r2SCAN+rVV10 predicts that CsTl2ScCl6 in R-3 has a unit cell volume (hexagonal axes, 30 atoms) of 977.4 Å³.
MS2 gives magnesium dibromide in P-3m1 a unit cell volume of 85.38 Å³ and a number of formula units Z of 1.